Calculated properties

Within DFT (PBEsol), AlB2-type zirconium diboride (under biaxial strain of -1.6% in the (11-20) plane) is found to have a relative change in the (11-20) interplanar spacing of 0.541 %.